Simulation summary

crystal; symmetry; functional; result
Na5Fe4O9; P-3m1; r2SCAN+U; "crystallographic density Dx 4.11 g/cm³; density of states at the Fermi energy 0.12 per eV per atom"
AcAuBi2; P4/nmm; r2SCAN+rVV10; "crystallographic density Dx 11.84 g/cm³; E_coh per atom 3.90 eV per atom; density of states at the Fermi energy 0.415 per eV per atom"
Rb3Mn2As2Cl; Cmcm; r2SCAN+rVV10; "crystallographic density Dx 3.84 g/cm³; E_coh per atom 3.14 eV per atom"
Y2BeSi3; P6/mmm; DFT (r2SCAN); "crystallographic density Dx 4.17 g/cm³; E_coh per atom 5.05 eV per atom; density of states at the Fermi energy 0.24 per eV per atom"
LaNb3O12Sm2; I4_1/amd; DFT (r2SCAN); "crystallographic density Dx 5.34 g/cm³; decomposition energy ΔEd (compound minus competing phases) 99 meV atom⁻¹"
CuEuSb; P6_3/mmc; DFT (r2SCAN); "crystallographic density Dx 7.57 g/cm³; decomposition energy ΔEd (compound minus competing phases) -50 meV atom⁻¹; E_coh per atom 3.71 eV per atom; density of states at the Fermi energy 0.26 per eV per atom"
BiO8V2Y; I-4m2; DFT (r2SCAN); "crystallographic density Dx 5.29 g/cm³; decomposition energy ΔEd (compound minus competing phases) 5 meV atom⁻¹; E_coh per atom 5.91 eV per atom"
BLiO4Si; I-4; DFT (PBE); "crystallographic density Dx 2.68 g/cm³; decomposition energy ΔEd (compound minus competing phases) 2 meV atom⁻¹; E_coh per atom 6.12 eV per atom"
ordered Na0.5Li0.5F; R-3m; DFT (r2SCAN); "crystallographic density Dx 2.82 g/cm³; decomposition energy ΔEd (compound minus competing phases) 42 meV atom⁻¹; E_coh per atom 4.12 eV per atom"
Cl5OPS2; P1; PBE+D3; crystallographic density Dx 1.89 g/cm³
2H-copper scandium oxide; P6_3/mmc; DFT (r2SCAN); crystallographic density Dx 4.56 g/cm³
CaCu2O3; Pmmn; DFT (PBE); "crystallographic density Dx 4.65 g/cm³; decomposition energy ΔEd (compound minus competing phases) 32 meV atom⁻¹; E_coh per atom 4.41 eV per atom"
HgLi2O2; I4/mmm; DFT (r2SCAN); "crystallographic density Dx 5.86 g/cm³; decomposition energy ΔEd (compound minus competing phases) -128 meV atom⁻¹; E_coh per atom 3.34 eV per atom"
BiLaO6Ti; P312; DFT (PBE); "crystallographic density Dx 6.18 g/cm³; decomposition energy ΔEd (compound minus competing phases) 63 meV atom⁻¹; E_coh per atom 5.73 eV per atom"
NaHg2InO4; C2/m; r2SCAN+rVV10; "crystallographic density Dx 8.34 g/cm³; decomposition energy ΔEd (compound minus competing phases) 33 meV atom⁻¹; E_coh per atom 3.24 eV per atom"
RbAg2AsS4; I-42m; DFT (r2SCAN); "crystallographic density Dx 4.29 g/cm³; decomposition energy ΔEd (compound minus competing phases) -9 meV atom⁻¹; E_coh per atom 3.11 eV per atom"